DFT results

SevenNet-l3i5 (machine-learned potential) run on half-Heusler YPdBi finished: unit cell volume (12 atoms) = 306.2 Å³, volume per atom = 25.51 Å³
PBEsol run on Na3EuBi2S6 in C2/m finished: unit cell volume (24 atoms) = 560.3 Å³
r2SCAN+D4 run on pyrite-type MnTe2 in Pa-3 finished: volume of the conventional unit cell (Z = 4) = 329.6 Å³
r2SCAN run on Pb2Hg2STe3 in P3m1, trigonal finished: unit cell volume = 300.2 Å³, number of atoms in the cell = 8
PBEsol run on In3B2As5 in Imm2 finished: volume of the conventional unit cell = 427.8 Å³, number of formula units Z = 2, volume per atom = 21.39 Å³
r2SCAN run on B1 LaTe finished: volume of the conventional unit cell (8 atoms) = 273.5 Å³
r2SCAN run on Mn3MgC in Pm-3m, cubic (remark: doubtful) finished: cell volume (5 atoms) = 66.85 Å³, volume per atom = 13.37 Å³
r2SCAN+rVV10 run on CaPbSe2 in P4/mmm, tetragonal finished: volume of the unit cell (4 atoms) = 110.4 Å³
r2SCAN run on YFeGe2 in P21/m, monoclinic finished: unit cell volume (8 atoms) = 146.2 Å³
HSE06 run on V2Ru3Ir3 in R-3m, rhombohedral finished: conventional cell volume (hexagonal axes, 24 atoms) = 321.4 Å³
rVV10 run on Na2Ga2S3Se in R3m, rhombohedral finished: unit cell volume (hexagonal axes) = 636.5 Å³, number of formula units Z = 3, volume per atom = 26.52 Å³
r2SCAN+U run on BaCo(PO4)2 in R-3, rhombohedral finished: cell volume (hexagonal axes) = 436.7 Å³, number of formula units Z = 3, volume per atom = 12.13 Å³